compound  symmetry  method  remark  result
Cs3Rb5S4  Pm  GGA-PBEsol  -  unit-cell volume 433.9 Å³; number of formula units Z 1; volume per atom 36.16 Å³
sodium telluride Na<sub>2</sub>Te  Fm-3m  SCAN  -  unit-cell volume 379.7 Å³; number of formula units Z 4
Rb2NaLiZn2O4  Cm  MACE-MPA-0 (machine-learned potential)  -  unit-cell volume 321.4 Å³; number of atoms in the cell 20
Mg2CdZnSe3S  Amm2  HSE  -  unit-cell volume 403.8 Å³; number of formula units Z 2
rutile VO<sub>2</sub>  -  PET-OMat-S (machine-learned potential)  doubtful: it relaxed to a cell whose proportions differ from the given one's by over 8%  unit-cell volume 61.81 Å³; number of atoms in the cell 6
hexagonal WO3  P6/mmm  GGA-PBE  -  unit-cell volume 183.7 Å³; number of formula units Z 3
rhombohedral Sb  -  GGA-PBE  -  unit-cell volume (hexagonal axes) 190.6 Å³; number of atoms in the cell 6
tin zirconium fluoride SnZrF<sub>6</sub>  Fm-3m  GGA-PBEsol  -  unit-cell volume (32 atoms) 680.9 Å³